Calculated properties

TlNaCdO2 (C2/m) was studied in GGA-PBEsol, where its conventional cell volume equals 355.0 Å³, its number of atoms in the cell equals 20 and its volume per atom equals 17.75 Å³.